Simulation summary

Cs₃IrBr₇ (space group P4/mbm) by r²SCAN+rVV10 → average Bader charge of Cs 0.85 e, average Bader charge of Ir 0.86 e, average Bader charge of Br -0.49 e
TaMo₂Si₂C₅ (space group P3m1) by r²SCAN+SOC → atomic volume 12.1 Å^3/atom
Na₄HgTe₂ (space group P4/mmm) by r²SCAN+rVV10 → E_form -0.90 eV per atom
La₄AuGaO (space group Cmcm) by r2SCAN → minimum lanthanum–oxygen bond distance d_min 2.50 Å, minimum lanthanum–gold bond distance d_min 2.84 Å, minimum lanthanum–gallium bond distance d_min 2.98 Å
La₂Ga₇Al (space group P-4m2) by r2SCAN → dNN(Ga–Ga) 2.48 Å, minimum gallium–aluminum bond distance d_min 2.60 Å, minimum lanthanum–gallium bond distance d_min 3.38 Å
TiNi₆In (space group P4/mmm) by r2SCAN → magnetic moment per atom 0.07 μB per atom
amorphous 36.1Al₂O₃-63.9SiO₂ (mol%) by r2SCAN (remark: a learned potential made the glass) → DC dielectric constant 6.163
BaBi₂O₄ (space group C2/m), +1.2% (100) biaxial strain by LDA → energy relative to the unstrained structure 1.185 meV atom⁻¹, average in-plane normal stress (+ tensile, − compressive) 0.881 GPa
CaIrIn4 (space group Cmcm) by r2SCAN → atomic volume 23.4 Å^3/atom
BiScTe₃ (space group R3m) by r²SCAN+rVV10 → average Bader charge of Bi 0.76 e, average Bader charge of Sc 1.68 e, average Bader charge of Te -0.81 e
AuGeAs (space group C2) by GW (G0W0 from HSE06) → computed minimum direct band gap 0.82 eV, renormalisation factor Z at the valence-band maximum 0.79, quasiparticle renormalization factor Z at the CBM 0.79, computed SOC-corrected minimum direct gap 0.80 eV
GdAu₂(SO₄)₄ (space group C2/m) by r2SCAN → Nv at 300 K 1.2e+20 cm^-3, splitting between the top valence band and the next same-spin band 1.46 eV, energy distance to the opposite-spin VBM 1.51 eV
KNa₂O(OH) (space group I4mm), missing K atom (VK), Δμ at the growth limit of lowest defect ΔHf by r²SCAN with HSE06 band edges (remark: further charges may be stable) → E_form (EF at midgap) 0.30 eV
Cu₂HfTeSe₂ (space group C2/m) by r2SCAN → minimum copper–selenium bond distance d_min 2.43 Å, minimum hafnium–selenium bond distance d_min 2.54 Å, minimum copper–tellurium bond distance d_min 2.57 Å
Ga3PAsSb (space group P-4m2), neutral P interstitial, 24-atom cell, from the pure elements by r2SCAN → formation energy 2.68 eV
NbVF6 (space group I4/mmm) by AM05 → density of states within about 0.4 eV of the Fermi energy 0.529 states/eV per atom, maximum local spin moment 2.269 μ_B
Y₃Ru₂Hg (space group P4/mmm) by r2SCAN → N(EF) with SOC 0.53 per eV per atom
Na6MnF12 (space group P-1) by r²SCAN+U shifted to the HSE06 gap → computed onset–gap separation (E_onset − E_gap) 0.01 eV, threshold energy for direct absorption of 10 per micrometer 2.40 eV, coefficient of direct absorption for 589 nm light 0.00 per μm, ideal PCE at 0.5 μm absorber thickness (direct transitions only) 15.3 %
CaAcPS (space group R3m) by r²SCAN+rVV10 → effective mass of conduction electrons within the a–b plane 0.38 m_e, electron effective mass along c 0.35 m_e
Nb₂Ir₂GaSb (space group I-42d) by r2SCAN → specific isochoric heat capacity cv at T = 298 K 0.185 kJ/(kg K)
BaGa₂Si₂ (space group P-3m1) by HISS+SOC → density of states within about 0.2 eV of the Fermi energy 0.093 states/eV per atom
Ni₂Si(101) (Pnma)/MgB₄(100) (Pnma) interface by r²SCAN+rVV10 (remark: this method failed a lab check: work of separation) → ideal work of separation (W_sep) 2.39 J/m2
SrWON₂ (space group P1), p-type carriers by HSE06 with spin–orbit coupling → (PF/τ)_max (300 K) 13 ×10¹⁰ W/(m K² s), (PF/τ)_max (600 K) 26 ×10¹⁰ W/(m K² s), (PF/τ)_max (900 K) 37 ×10¹⁰ W/(m K² s)
CrRh₃ (space group Pm-3m), -1% (001) biaxial strain by r2SCAN (remark: doubtful) → energy relative to the unstrained structure 3.460 meV atom⁻¹, average in-plane normal stress (+ tensile, − compressive) -3.985 GPa